First-principles data

| Crystal | Space group | Method | Remark | Net magnetic moment [μB per formula unit] |
|---|---|---|---|---|
| FeCoB<sub>2</sub> | Amm2, #38 | WC | other calculations of this phase find no net moment | 0.64 |